Computed values

PET-OMAD-S (machine-learned potential) run on tetragonal CrIrTa2 in P4/mmm finished: lowest zone-center optical phonon frequency (negative if imaginary) = 104.2 cm^-1
HSE03+SOC run on trigonal BaLuO8P2 in P-3m1, -1% biaxial strain in the (0001) plane finished: theoretical energy band gap = 0.0 eV
r2SCAN run on β-dipotassium sulfate finished: root-mean-square displacement of K along one axis at 298 K = 0.133 angstrom, root-mean-square displacement of S along one axis at 298 K = 0.103 angstrom, root-mean-square displacement of O along one axis at 298 K = 0.148 angstrom
HSE06 run on Sr5FeMo4O15 in P1 finished: maximum absolute local magnetic moment on Fe (atomic-sphere integration) = 3.94 Bohr magnetons, maximum absolute local magnetic moment on Mo (atomic-sphere integration) = 0.95 Bohr magnetons, maximum absolute local magnetic moment on O (atomic-sphere integration) = 0.13 Bohr magnetons
r2SCAN+rVV10 run on trigonal La3SbTe2 in P-3m1 finished: ε_2 at 0.5 eV excluding the intraband (Drude) term = 3.5, ε_2 at 0.75 eV excluding the intraband (Drude) term = 1.2, ε_2 at 1 eV excluding the intraband (Drude) term = 0.82, ε_2 at 1.25 eV excluding the intraband (Drude) term = 1.2, ε_2 at 1.5 eV excluding the intraband (Drude) term = 2.0, ε_2 at 2 eV excluding the intraband (Drude) term = 4.8
CAM-B3LYP run on body-centered cubic trisilver phosphate, on the r2SCAN structure finished: theoretical energy band gap = 5.0 eV
r2SCAN+rVV10 run on monoclinic Bi3SbTe6 in P2_1/m, (10-1) facet, terminated by Te over Bi finished: γ_surf = 0.3 J/m^2
r2SCAN run on anti-CdCl2-type dicesium oxide finished: shear elastic modulus = 4 GPa, Young's modulus of elasticity = 11 GPa